Simulation summary

YCuS2 (yttrium copper sulfide) [P2/m, #10]; HSE06; calculated band gap 2.11 eV
AlSbO3 [P212121]; r²SCAN+rVV10; energy above hull 117 meV/atom; cohesive energy 5.32 eV/atom; density 4.32 g/cm³; formation energy with spin-orbit coupling -2.291 eV/atom
Sc5Rh2In4 intermetallic [Pbam, #55], (230) face; r2SCAN; surface energy 1.43 J/m2
K3Tl2InI6 [C2/m]; r²SCAN+rVV10; electrons per atom (filled shells, K 3p) 6.0; band centre from the valence band top (filled shells, K 3p) -13.31 eV; electrons per atom (filled shells, Tl 6s) 2.0; band centre from the valence band top (filled shells, Tl 6s) -4.19 eV; electrons per atom (filled shells, Tl 6p) 0.9; electrons per atom (filled shells, In 5s) 2.0
Ta8Ni intermetallic [I4/mmm, #139]; r2SCAN; calculated band gap with spin-orbit coupling 0.00 eV
Fe4Pd5Ag intermetallic [P4/mmm, #123]; r2SCAN; mean interband ε2 from 800 to 2500 nm 26
AuGaSTe [Cc, #9]; HSE06; electron effective mass 0.34 m_e
ErNiGa2 [Cmcm]; r2SCAN; width of hyperbolic range 0.00 eV; mean interband ε2 from 800 to 2500 nm 26
Cu6AuGe2 (copper gold germanide) [Immm, #71]; r2SCAN; absorption of a small sphere in water (400 to 700 nm) 16 μm²/μm³; absorption of a small sphere in water (700 to 1350 nm) 3.9 μm²/μm³
Y3Mg3CuSn2 [P-62m]; r2SCAN; states at the Fermi level 0.30 per eV per atom
Zr3Cu2In3 [P-62m]; r2SCAN; resistivity times mean free path along worst axis 24.7 ×10⁻¹⁶ Ω m²
Y8IrAg2 intermetallic [C2/m, #12]; r2SCAN; mean Bader basin volume (Y) 21.4 Å³; mean Bader basin volume (Ir) 46.0 Å³; mean Bader basin volume (Ag) 40.9 Å³